10^19.55 cm⁻³ Be-doped BP from growth at 1100 °C and anion share 0.4 by VASP (PBEsol) -> log10 of the hole concentration in cm⁻³ 19.55, acceptor binding energy 0.0710 eV, solute supersaturation Δμ -0.0625 eV
10^17 cm⁻³ Cd-doped GaSe from growth at 900 °C and anion share 1 by VASP (PBEsol with hybrid band edges) -> log10 of the hole concentration in cm⁻³ 15.97, acceptor binding energy 0.177 eV, solute supersaturation Δμ -0.377 eV